Within HSE06, monoclinic ordered Ba$_{0.5}$Sr$_{0.5}$PdTe in Pc, no. 7 is found to have a calculated band gap of 0.87 eV.